Computed values

Compound & Space group & Method & Result \\
\hline
intermetallic V$_{7}$Ru & Im-3m & LDA & unit cell volume 201.1 Å³; number of formula units Z 2 \\
Ir3Zn & Cmmm & rVV10 & unit cell volume (8 atoms) 119.3 Å³ \\
CoOs3 & P-6m2 & r2SCAN & volume of the unit cell 53.44 Å³; number of atoms in the cell 4 \\
Ga$_{3}$AlN$_{4}$ (gallium aluminum nitride) & Cm & GFN1-xTB (tight binding) & conventional cell volume 204.9 Å³; number of atoms in the cell 16; volume per atom 12.80 Å³ \\